O₄PtZr (Cmmm)
functional: r2SCAN
unit cell volume: 142.9 Å³
number of formula units Z: 2
volume per atom: 11.91 Å³

Ag₂Y₃ (P4/mbm)
functional: MACE-MPA-0 (machine-learned potential)
conventional cell volume (Z = 2): 265.5 Å³

BrCl₂V (C2/m)
functional: r2SCAN
unit-cell volume (16 atoms): 415.8 Å³
volume per atom: 25.99 Å³

Mn₃NiTiZr (R3m)
functional: r2SCAN
conventional cell volume (hexagonal axes, Z = 3): 273.4 Å³

Hg₄PoTe₃ (Pm3̄m)
functional: r2SCAN
conventional cell volume (8 atoms): 230.5 Å³

galena (lead monosulfide) (Fm3̄m)
functional: PBEsol
unit cell volume: 215.0 Å³
number of atoms in the cell: 8
volume per atom: 26.88 Å³

AgAu₇CuSn₂ (Cm)
functional: HSEsol
unit cell volume (22 atoms): 397.9 Å³

Hg₂SSe (I4̄2d)
functional: PBEsol
unit cell volume: 435.3 Å³
number of atoms in the cell: 16
volume per atom: 27.21 Å³

InGa3As4 (I-42m)
functional: r2SCAN
volume of the unit cell (16 atoms): 385.4 Å³
volume per atom: 24.09 Å³

MgGa₂O₄ (magnesium gallium oxide) (Pnma)
functional: r2SCAN
unit-cell volume: 264.6 Å³
number of formula units Z: 4

SrY₂O₄ (strontium yttrate) (Pnma)
functional: r2SCAN
conventional cell volume (28 atoms): 409.4 Å³

Pb₂S₃TeZn₂ (R3m)
functional: PBEsol
conventional cell volume (hexagonal axes): 642.0 Å³
number of atoms in the cell: 24
volume per atom: 26.75 Å³

pyrochlore silver tantalate (Fd3̄m)
functional: PBE
unit-cell volume (80 atoms): 1167 Å³

Ag₃Zn (Pm3̄m)
functional: LDA
volume of the unit cell: 61.53 Å³
number of atoms in the cell: 4
volume per atom: 15.38 Å³

AuHf₂Ta (P4/mmm)
functional: PET-MAD-S 1.6 (machine-learned potential)
remark: doubtful: it relaxed to a cell whose proportions differ from the given one's by over 8%
volume of the conventional unit cell: 78.04 Å³
number of atoms in the cell: 4

S₄Sb₃ (R3̄m)
functional: rVV10
unit cell volume (hexagonal axes, 21 atoms): 535.5 Å³